compound, symmetry, system, method, average outward movement of the atoms coordinating the defect site [Å], greatest distance moved by any host atom [Å]
K3TcC4N4O2, P-1, "neutral K vacancy (6-fold site), 28-atom cell", DFT (r2SCAN), 0.102, 0.186
ZnLa2Mg, "Fm-3m, no. 225", "neutral Mg antisite on the La site (MgLa), cell size N_atoms = 32", DFT (r2SCAN), -0.123, 0.148